Simulation summary

Crystal	Symmetry	Method	Result
Cs2AgTaTe4	Fddd	r²SCAN+rVV10	magnetic moment per atom 0.00 Bohr magnetons per atom
La2Rh2Ga	Cmce	r²SCAN	highest phonon energy ħω_max 30 meV